Simulation summary

r2SCAN+U gives Co-1212 (CoCu2O7Sr2Y) a largest spin moment within a sphere of 2.75 μB, a mean spin splitting in the top 1 eV of filled states of 0.018 eV, a mean spin splitting in the bottom 1 eV of empty states of 0.002 eV and a best other order less best altermagnet of 2.6 meV per magnetic atom.
AM05 predicts that TaNi3 (space group P21/m) has a net moment of 0.00 μB per atom.
DFT (r2SCAN) gives Co2InNb (space group Fm-3m) an electrons per atom (filled shells, In 5p) of 2.6 and a band centre from the Fermi level (filled shells, In 5p) of -3.33 eV.
DFT (r2SCAN) predicts that B12MnSi2 (space group Pnma) has a bulk modulus of 175 GPa.
DFT (r2SCAN) predicts that Ca2O6PaY (space group R3) has an energy above hull of 48 meV/atom, a cohesive energy of 6.82 eV/atom, a density of 5.54 g/cm³ and a formation energy with spin-orbit coupling of -3.663 eV/atom.
DFT (r2SCAN) predicts that BaSr2Te3 (space group P-3m1) has a volume of 39.8 Å³ per atom.
r2SCAN + SOC gives mobile electrons in BiO6Y3 (space group R-3) (remark: The electrons are so heavy that they may hop rather than move in bands, which the calculation assumes) a Seebeck coefficient at 300 K (doping 1e+18 per cm³) of -724 μV/K, a Seebeck coefficient at 300 K (doping 1e+19 per cm³) of -526 μV/K, a Seebeck coefficient at 300 K (doping 1e+20 per cm³) of -327 μV/K and a Seebeck coefficient at 300 K (doping 1e+21 per cm³) of -127 μV/K.
r2SCAN+rVV10 predicts that ScB12(110) (Fm-3m) on LuNiSb(110) (F-43m) (remark: this method failed a lab check: work of separation) has a work of separation of 2.71 J/m².